DFT results

Hf3NbSe8 (P-6m2) | rev-vdW-DF2 | volume of the unit cell (Z = 1): 283.6 Å³
LaBi3Te6 (P2_1/m) | DFT-HSE06 | volume of the unit cell (Z = 2): 723.6 Å³
Ba2AuBi (Fm-3m) | DFT-r2SCAN | volume of the unit cell: 582.8 Å³ | number of atoms in the cell: 16
SrLaS2F (P4/nmm) | PET-MAD-S 1.6 (machine-learned potential) | volume of the unit cell: 242.6 Å³ | number of atoms in the cell: 10 | volume per atom: 24.26 Å³
SrAg2Se2 (C2/c) | SevenNet-l3i5 (machine-learned potential) | volume of the unit cell: 517.6 Å³ | number of atoms in the cell: 20
NaZnSb (Pnma) | DFT-r2SCAN | volume of the unit cell: 280.4 Å³ | number of formula units Z: 4
Pb3Cd3S2Se4 (P4mm) | DFT-r2SCAN | volume of the unit cell (Z = 1): 307.5 Å³
BiPS (P1) | rVV10 (remark: doubtful: the cells may differ in a second way, such as a distortion that only some of them made, so their differences needn't come from the stated change) | volume of the unit cell (Z = 2): 157.8 Å³